Task: estimate the DFT-PBEsol result for Li9BiSb2 [Immm].
Answer: unit cell volume (24 atoms) 420.0 Å³

Q: What does r²SCAN+rVV10 give for 2H-MoTe2 [P63/mmc, No. 194]?
A: The unit cell volume is 154.7 Å³ and the number of atoms in the cell is 6.

Q: What does r²SCAN+rVV10 give for rhombohedral Cs3Rb4KCl8 [R-3m, No. 166]?
A: The unit cell volume (hexagonal axes) is 1774 Å³ and the number of formula units Z is 3.

Q: What does r²SCAN+rVV10 give for tetragonal Cs2CuPdBr5 [P4/mmm, No. 123]?
A: The unit cell volume is 276.8 Å³, the number of atoms in the cell is 9 and the volume per atom is 30.75 Å³.